DFT results

* orthorhombic ScGaN$_{2}$ [Pna2$_{1}$]: r²SCAN incompressibility 164 GPa
* monoclinic Sr$_{4}$Te$_{3}$Se [P2/c], T = 300 K: r2SCAN+rVV10 50% thermal conductivity accumulation frequency at 100 nm grain size 57 cm-1, 90% thermal conductivity accumulation frequency at 100 nm grain size 97 cm-1
* 9M-barium iridate: r²SCAN ΔE$_{f}$ -1.81 eV per atom
* rhombohedral HgIn$_{4}$P$_{4}$S [R3m], N substitutional on S, growth conditions most conducive to defect formation: r2SCAN+rVV10 with HSE06 band edges defect formation energy ΔH$_{D}$,q (q = +1, E$_{F}$ = E$_{V}$) 3.74 eV, defect formation energy ΔH$_{D}$,q (q = 0, E$_{F}$ = E$_{V}$) 3.67 eV, defect formation energy ΔH$_{D}$,q (q = -1, E$_{F}$ = E$_{V}$) 3.71 eV
* monoclinic BiIn$_{2}$SnSe$_{4}$ [P2/m]: r2SCAN+rVV10 DOS at E$_{F}$ 0.34 per eV per atom
* tetragonal C$_{6}$H$_{5}$F [P4$_{3}$2$_{1}$2]: r²SCAN electronic band gap at the r2SCAN level without SOC 4.54 eV
* HfMn on amorphous ZrO2: r2SCAN with HSE06 band edges (remark: a learned potential made the glass; doubtful) barrier height Φ$_{Bp}$ 4.15 eV
* cubic Ti$_{6}$ZnBi [Pm$\bar{3}$], Sb substitutional on Bi, 1 out of 4: HSE electronic density of states near the Fermi level (within about 0.4 eV) 0.985 states/eV per atom
* Na2GeO3 [Cmc21]: r²SCAN single-crystal elastic constant C11 118 GPa, single-crystal elastic constant C12 54.6 GPa, single-crystal elastic constant C13 34.2 GPa, single-crystal elastic constant C22 98.3 GPa, single-crystal elastic constant C23 37.3 GPa, single-crystal elastic constant C33 88.2 GPa
* CaPtP [P213], (001) surface, 9.3 Å film: GGA-PBEsol electronic density of states near the Fermi level (within about 0.2 eV) 0.370 states/eV per atom
* 2H-niobium diselenide: PBEsol+DMFT at 600 K with a fixed double counting magnetic-ion character at the poorer band edge in DMFT, set to 0 if gapless or if a wide band determines the gap 0.00 %
* monoclinic SrCuInTe$_{3}$ [P2$_{1}$/m]: r2SCAN+rVV10 B/G ratio 1.87, longitudinal speed of sound 3.36 km/s, shear-wave speed c$_{s}$ 1.88 km/s, average elastic wave velocity v$_{m}$ 2.09 km/s, T$_{Debye}$ 201 K, minimum lattice thermal conductivity 0.41 W/m-K
* trigonal YbCd$_{2}$Sb$_{2}$ [P$\bar{3}$m1]: r2SCAN+rVV10 CIE L* 72, a* -3, CIE 1976 b* coordinate -6, CIELAB chroma 6
* tetragonal PaAs$_{2}$(001) on a tetragonal barium orthoplumbate (001) substrate: r2SCAN+rVV10 with HSE06 band edges (remark: this method failed a lab check: a barrier's change between two metals on one substrate) barrier height Φ$_{Bn}$ 0.28 eV, barrier height Φ$_{Bp}$ 2.13 eV
* orthorhombic CdZnS$_{2}$ [Pmc2$_{1}$]: GW (G₀W₀@r2SCAN) computed smallest direct gap 2.88 eV, Z factor at the valence band edge 0.77, quasiparticle weight at the conduction band minimum 0.81, computed energy gap including spin-orbit interaction 2.88 eV, computed min. direct gap (incl. SOC) 2.88 eV
* Mn2B2C10O11Br2 [C2/c]: r2SCAN+rVV10 first-neighbor distance r(C–O) 1.14 Å, first-neighbor distance r(B–O) 1.34 Å, first-neighbor distance r(Mn–C) 1.83 Å, first-neighbor distance r(B–Br) 1.98 Å
* triclinic Ag$_{3}$As$_{2}$O$_{8}$ [P$\bar{1}$], neutral O vacancy (site 4 of 4), 26-site supercell: OFR2 electronic density of states near the Fermi level (within about 0.4 eV) 0.311 states/eV per atom
* triclinic C$_{10}$H$_{7}$NS [P$\bar{1}$]: r2SCAN+rVV10 pressure coefficient of the band gap dE_g/dP -66.9 meV/GPa, computed hydrostatic deformation potential of the gap (dE_g/dlnV) 0.69 eV, computed derivative of the smallest direct gap with respect to ln V 0.65 eV, bulk modulus of elasticity 10.3 GPa
* Ba3Y2O6 [I4/mmm], interstitial H: DD-RSH-CAM ε(+1/−1) − E$_{v}$ 3.48 eV, E$_{c}$ − ε(+1/−1) 1.85 eV
* hexagonal La$_{2}$Cu$_{2}$SnGe [P$\bar{6}$m2]: r²SCAN small-sphere absorption in water over the 400–700 nm range 16 μm²/μm³, small-sphere absorption in water over the 700–1350 nm range 5.3 μm²/μm³
* monoclinic Zr$_{4}$C$_{3}$ [C2/m]: r²SCAN single-crystal elastic constant C11 337 GPa, single-crystal elastic constant C12 82.7 GPa, single-crystal elastic constant C13 112 GPa, single-crystal elastic constant C22 363 GPa, single-crystal elastic constant C23 114 GPa, single-crystal elastic constant C33 312 GPa
* Mo3MnGa2C2 [P3m1], (11-20) surface, 7.5 Å film: HSE (remark: doubtful: it includes the strain energy of another functional's geometry) γ$_{surf}$ 2.10 J/m2
* tetragonal Cd$_{2}$SnSiAs$_{4}$ [I$\bar{4}$]: r2SCAN+rVV10 and r2SCAN max. thickness-shear k² 0.4 %, maximum effective transverse piezoelectric stress constant of a clamped thin film 0.15 C/m2, (e$_{31}$,f²/ε)_max 0.2 GPa
* orthorhombic Sr$_{4}$Sn$_{3}$VO$_{12}$ [Fmmm]: HSE computed electronic band gap 2.75 eV
* CrFeRh [P-6m2]: r²SCAN magnetic moment 0.00 μ_B/atom
* monoclinic Ga$_{2}$SiO$_{5}$(001) [C2/c]: r²SCAN γ$_{surf}$ 1.09 J/m2
* trigonal Sc$_{2}$PtAuGe$_{2}$ [P3m1]: PBEsol+SOC ħΩ_p 3.5 eV, root-mean-square Fermi velocity 0.52 ×10⁶ m/s, N(E$_{F}$) for both spins 0.31 per eV per atom, electron–phonon coupling constant λ 0.28, transport EPC parameter 0.30, λ$_{tr}$-weighted median phonon energy 14 meV
* MoRh2Pt [Amm2]: r²SCAN computed energy gap including spin-orbit interaction 0.00 eV
* monoclinic Na$_{2}$WTe$_{4}$O$_{12}$ [C2/c]: r²SCAN mean vibrational wavenumber of the Na sublattice 176 cm-1, mean vibrational wavenumber of the W sublattice 190 cm-1, mean vibrational wavenumber of the Te sublattice 178 cm-1, mean vibrational wavenumber of the O sublattice 421 cm-1
* monoclinic Sr$_{2}$Pd$_{2}$Bi [C2/c]: r2SCAN+rVV10 4d orbital population per Pd atom (occupied states) 9.6, E$_{F}$-referenced center of mass of the occupied Pd 4d partial DOS -2.63 eV, 6s orbital population per Bi atom (occupied states) 1.8, E$_{F}$-referenced center of mass of the occupied Bi 6s partial DOS -11.16 eV, 6p orbital population per Bi atom (occupied states) 4.2, E$_{F}$-referenced center of mass of the occupied Bi 6p partial DOS -2.67 eV
* orthorhombic BeB$_{2}$C$_{2}$ [Pmmn], T = 600 K: r²SCAN a-axis lattice thermal conductivity 68 W/m-K, lattice thermal conductivity along [010] 15 W/m-K, LTC along the c-axis 66 W/m-K
* monoclinic Cu$_{5}$Au$_{5}$Al$_{2}$ [C2/m]: r²SCAN Cu 3d projected DOS at the Fermi level (states/eV per Cu atom) 0.11, Au 5d projected DOS at the Fermi level (states/eV per Au atom) 0.094, Al 3p projected DOS at the Fermi level (states/eV per Al atom) 0.48